DFT results

| Formula | Space group | Method | Long-wavelength refractive index | High-frequency dielectric constant | n(589 nm) | Long-wavelength birefringence | Δn(589 nm) | Abbe number (νd) |
|---|---|---|---|---|---|---|---|---|
| RaV(PO4)2 | C2/m | r²SCAN+U shifted to the HSE06 gap | 1.81 | 3.27 | 1.86 | 0.126 | 0.156 | 22 |